Crystal; Symmetry; Theory; Result
Co2 Mg1 Ti1; P4/mmm; r2SCAN meta-GGA; "cell volume V 52.60 Å³; number of atoms in the cell 4"
Li4SnPbS4Se2; Cm; r2SCAN meta-GGA; "unit cell volume 570.1 Å³; number of formula units Z 2; volume per atom 23.75 Å³"
Ca1 N1 O1 Y1; P4/mmm; WC; cell volume (Z = 1) 55.90 Å³
F10 Tl4 Zn3; I4/mmm; r2SCAN meta-GGA; "unit cell volume (Z = 2) 515.1 Å³; volume per atom 15.15 Å³"
Ge2 Mn1 Pd3; Pnma; r2SCAN meta-GGA; "cell volume 361.2 Å³; number of formula units Z 4"
Ca3NSb; P63/mmc; r2SCAN meta-GGA; "cell volume V (Z = 2) 241.1 Å³; volume per atom 24.11 Å³"
RbK2OsO4; I-4m2; DFT (PBEsol); volume of the conventional unit cell (Z = 2) 292.2 Å³
Ni1 Ru1; Pmmn; HSE06 hybrid DFT; cell volume V (Z = 2) 47.73 Å³
As1 Bi1 Na2; P21/c; r²SCAN+rVV10; unit-cell volume (16 atoms) 434.9 Å³
Cs1 I6 K2 Tl3; Cm; MACE-MPA-0 (machine-learned potential); "unit cell volume 1167 Å³; number of atoms in the cell 24; volume per atom 48.62 Å³"
Ni1 Pt2 Ti1; P4/mmm; optPBE-vdW; "conventional cell volume 57.54 Å³; number of atoms in the cell 4; volume per atom 14.38 Å³"
Al6 Sr1; P42/mnm; r2SCAN meta-GGA; "unit cell volume (14 atoms) 284.3 Å³; volume per atom 20.31 Å³"
Ca2 H2 Se1; I4/mmm; DFT-LDA; "conventional cell volume 156.6 Å³; number of atoms in the cell 10"
GeBi2Te4; R-3m; r²SCAN+rVV10; "unit cell volume (hexagonal axes) 684.5 Å³; number of atoms in the cell 21"
F6 Ni1 Ru1; P312; DFT (PBEsol); "volume of the unit cell (8 atoms) 91.73 Å³; volume per atom 11.47 Å³"
N3 Sr1 Ta1 Zn1; Cc; HSE06 hybrid DFT; "cell volume V 369.6 Å³; number of formula units Z 4"